Calculated properties

When Y2MgMnO6 (P21/c) is calculated with GGA-PBE, the unit cell volume is 222.4 Å³, the number of atoms in the cell is 20 and the volume per atom is 11.12 Å³.
When MgCdHg2Se4 (Pmm2) is calculated with HSE06, the conventional cell volume is 228.6 Å³ and the number of formula units Z is 1.
We ran MEAM (force field) on Pt2Al3 (P-3m1) and found that its conventional cell volume (5 atoms) is 81.16 Å³.
When CuPdCo4 (P-6) is calculated with LDA, the unit-cell volume (Z = 1) is 65.73 Å³.
We ran PET-MAD-S 1.6 (machine-learned potential) on CuY3Mg3Ge2 (P-62m) and found that its volume of the unit cell (9 atoms) is 194.5 Å³.
When Ni3Ir4Fe2 (C2/m) is calculated with GGA-PBEsol (remark: not the ground state), the volume of the unit cell is 219.7 Å³ and the number of atoms in the cell is 18.
We ran PET-OMAD-S+D3(BJ) (machine-learned potential) on Ga2LiNaSe4 (I-4) and found that its volume of the conventional unit cell is 378.0 Å³ and its number of atoms in the cell is 16.
When FeSeS (Pmn21) is calculated with r²SCAN, the unit cell volume is 89.70 Å³ and the number of atoms in the cell is 6.
When Ti4Si3Ge (Pmmm) is calculated with GGA-PBE, the unit-cell volume is 120.2 Å³ and the number of formula units Z is 1.
We ran r²SCAN on Ga2WNb2 (P4/mbm) and found that its volume of the conventional unit cell is 160.7 Å³ and its number of formula units Z is 2.
When Mg2Hf5Zr3Zn2 (Imm2) is calculated with HSEsol, the volume of the unit cell is 504.5 Å³ and the number of atoms in the cell is 24.
We ran SCAN on Hf5ZrC3N3 (Cm) and found that its unit cell volume (24 atoms) is 286.2 Å³.